{"formula": "Sr4Te2BrCl3", "sg": "Cm", "xc": "PET-OMat-S+D3(BJ) (machine-learned potential)", "conventional cell volume (20 atoms) [Å³]": 645.1}
{"formula": "hexagonal LaBr3", "xc": "r2SCAN meta-GGA", "conventional cell volume [Å³]": 254.3, "number of atoms in the cell": 8}